Computed values

With DFT (r2SCAN), we obtain for GdNi3Al9 (R32) a shear modulus of 85.5 GPa, a Young's modulus of 205 GPa, a Poisson ratio of 0.20, a density of 4.61 g/cm³, a hydrostatic bulk modulus of 113 GPa and a universal anisotropy index of 0.02.

Calculations on ScNi$_2$RuC (P4/mmm) with DFT (r2SCAN) yield a shear modulus of 75.0 GPa, a Young's modulus of 202 GPa, a Poisson ratio of 0.34, a density of 7.63 g/cm³, a hydrostatic bulk modulus of 214 GPa and a universal anisotropy index of 0.97.

With DFT (r2SCAN), we obtain for Zn$_5$Se$_4$S (R3m) a shear modulus of 31 GPa and a Young's modulus of 81 GPa.

Calculations on Ba$_2$PtZn$_6$Al (R$\bar{3}$m) with DFT (r2SCAN) yield a shear modulus of 19.2 GPa, a Young's modulus of 51.9 GPa, a Poisson ratio of 0.35, a density of 6.55 g/cm³, a hydrostatic bulk modulus of 58.4 GPa and a universal anisotropy index of 3.6.